Calculations on cubic Ni2InO4 (Fd-3m) with r2SCAN meta-GGA yield a Curie temperature TC of 209 K, a magnetic transition temperature from mean-field theory (MFT) of 263 K, a Weiss temperature θW of 263 K and a bandwidth of the spin-wave dispersion of 129 meV.
With r2SCAN meta-GGA, we obtain for hexagonal LaRu3Ga2 (P6/mmm) a Curie temperature TC of 450 K, a magnetic transition temperature from mean-field theory (MFT) of 711 K, a Weiss temperature θW of 711 K and a bandwidth of the spin-wave dispersion of 799 meV.